DFT results

According to MGGAC, orthorhombic AgCuF3 (space group Pnma) (remark: other calculations of this phase find no net moment) has a net moment of 1.00 μB/formula unit.

According to DFT-r2SCAN, AgAlO2 (space group P63/mmc) has a magnetic moment of 0.00 μB/formula unit.

At the DFT-HSE06 level, trigonal Ir5Ni7 (space group P3m1) (remark: doubtful; another spin order may be lower) shows a total magnetic moment per formula unit of 9.61 μB.

According to DFT-r2SCAN, monoclinic MoB (space group P2_1/m) has a magnetic moment of 0.00 μB/formula unit.

At the vdW-DF-cx level, trigonal Ca2NdN2Cl (space group P-3m1) (remark: 4f moments left out) shows a total magnetic moment of 0.00 μB per formula unit.

According to DFT-r2SCAN, monoclinic MnFeAs4 (space group P2/m) (remark: doubtful: it relaxed to a cell whose proportions differ from the given one's by over 8%; other calculations of this phase find no net moment) has a net magnetic moment of 2.04 μB/formula unit.

At the DFT-r2SCAN level, ZrW2N4 (space group Pnnm) shows a total spin moment of 0.00 μB per formula unit.

According to r2SCAN+rVV10, monoclinic Ru2VO7 (space group P2/c) has a total magnetic moment per formula unit of 0.00 μB.

According to DFT-r2SCAN, monoclinic Ag2PbRhF8 (space group P2/m) has a net moment per formula unit of 1.00 μB.

According to r2SCAN+rVV10, KVO3·H2O (space group P1) has a total spin moment of 0.00 μB/formula unit.

At the DFT-HSE06 level, triclinic La8Bi7IO32 (space group P1) shows a net magnetic moment of 0.00 μB per formula unit.

According to DFT-r2SCAN, orthorhombic Li2BC3N3 (space group Pmmn) has a magnetic moment per formula unit of 0.00 μB.

At the r2SCAN+U level, cubic KAcFe2O6 (space group Fm-3m) shows a total magnetic moment of 8.02 μB per formula unit.

According to DFT-r2SCAN, CsUOsO6 (space group Imma) has a total magnetic moment of 0.00 μB/formula unit.

According to AM05, kagome Fe3Sn2 has a net magnetisation per formula unit of 5.93 μ_B.

According to revPBE+D3, tetragonal ZrAu2 (space group I4/mmm) has a magnetic moment of 0.00 μB per formula unit.